Calculated properties

- Zr2Ni7 (C2/m): DFT (r2SCAN) unit-cell volume (18 atoms) 227.3 Å³
- BaCuCrS3 (barium copper chromium sulfide) (P2_1/m): DFT (r2SCAN) unit-cell volume (Z = 2) 246.2 Å³
- LaNiAl intermetallic (C2/m): HISS+SOC cell volume (12 atoms) 250.4 Å³, volume per atom 20.86 Å³
- rock-salt InAs (Fm-3m): OFR2 cell volume V 180.4 Å³, number of formula units Z 4, volume per atom 22.55 Å³
- Fe2Pt3Pd3 intermetallic (P4mm): DFT (PBE) cell volume V (8 atoms) 118.4 Å³
- Co2TiAl (P4/mmm): DFT (r2SCAN) unit cell volume (4 atoms) 49.13 Å³
- CoC4N2H4Cl2 (Cmmm): r2SCAN+rVV10 unit-cell volume (26 atoms) 292.7 Å³
- In4Sb3P (P-43m): MACE-MPA-0 (machine-learned potential) volume of the conventional unit cell 268.3 Å³, number of atoms in the cell 8, volume per atom 33.54 Å³
- ScAu2 intermetallic (I4/mmm): r2SCAN+D3 unit cell volume 107.8 Å³, number of atoms in the cell 6
- monoclinic BaBiO3 (C2/m): PET-OMat-S (machine-learned potential) volume of the conventional unit cell 345.0 Å³, number of atoms in the cell 20
- RuNiAl2 (P4/mmm): DFT-LDA cell volume (4 atoms) 48.89 Å³, volume per atom 12.22 Å³
- Mg5Ti13O30 (magnesium titanium oxide) (Pm): DFT (r2SCAN) unit cell volume 546.7 Å³, number of atoms in the cell 48